Calculated properties

| crystal | symmetry | functional | remark | result |
|---|---|---|---|---|
| TlSe-type TlInSe₂ | - | r2SCAN with spin–orbit coupling | The undoped crystal's own electrons and holes change the coefficient by 10 μV/K or more up to 10¹⁸ per cm³ at 900 K, and the second set's often at heavier doping and lower temperature too. Those values hang on the gap, and on giving electrons and holes the same relaxation time. r2SCAN usually makes a gap too narrow. HSE06 gives these bands a gap of 0.89 eV | carrier concentration n = p in the undoped material at 600 K 2.5e+16 cm^-3; carrier concentration n = p in the undoped material at 900 K 5e+17 cm^-3 |
| CsMo3S3 | P63/m | r2SCAN with spin–orbit coupling | The undoped crystal's own electrons and holes change the coefficient by 10 μV/K or more up to 10²⁰ per cm³ at 300 K, up to 10²⁰ at 600 K and up to 10²⁰ at 900 K, and the second set's often at heavier doping and lower temperature too. Those values, of which some even have their sign reversed, hang on the gap, and on giving electrons and holes the same relaxation time. r2SCAN usually makes a gap too narrow. HSE06 gives these bands a gap of 0.02 eV | carrier concentration n = p in the undoped material at 300 K 3.7e+19 cm^-3; carrier concentration n = p in the undoped material at 600 K 5.8e+19 cm^-3; carrier concentration n = p in the undoped material at 900 K 8.3e+19 cm^-3 |
| Bi2 S1 Se2 | R3̄m | r2SCAN with spin–orbit coupling | The undoped crystal's own electrons and holes change the coefficient by 10 μV/K or more up to 10¹⁸ per cm³ at 300 K, up to 10¹⁹ at 600 K and up to 10²⁰ at 900 K, and the second set's often at heavier doping and lower temperature too. Those values, of which some even have their sign reversed, hang on the gap, and on giving electrons and holes the same relaxation time. r2SCAN usually makes a gap too narrow. HSE06 gives these bands a gap of 0.13 eV | carrier concentration n = p in the undoped material at 300 K 3.8e+17 cm^-3; carrier concentration n = p in the undoped material at 600 K 3.3e+18 cm^-3; carrier concentration n = p in the undoped material at 900 K 1.3e+19 cm^-3 |
| As4 Be2 Ge1 Sn1 | I4̄ | r2SCAN with spin–orbit coupling | The undoped crystal's own electrons and holes change the coefficient by 10 μV/K or more up to 10¹⁸ per cm³ at 900 K, and the second set's often at heavier doping and lower temperature too. Those values hang on the gap, and on giving electrons and holes the same relaxation time. r2SCAN usually makes a gap too narrow. HSE06 gives these bands a gap of 1.19 eV | carrier concentration n = p in the undoped material at 600 K 9.6e+15 cm^-3; carrier concentration n = p in the undoped material at 900 K 3.4e+17 cm^-3 |